Task: estimate the r²SCAN result for La2Ir2Ga (space group No. 15).
Answer: La 5d orbital occupancy per atom 2.1, lanthanum 5d band centre (filled states only, Fermi level at zero) -2.70 eV, La 4f orbital occupancy per atom 0.2, lanthanum 4f band centre (filled states only, Fermi level at zero) -2.04 eV, Ir 5d orbital occupancy per atom 8.0 and iridium 5d band centre (filled states only, Fermi level at zero) -2.59 eV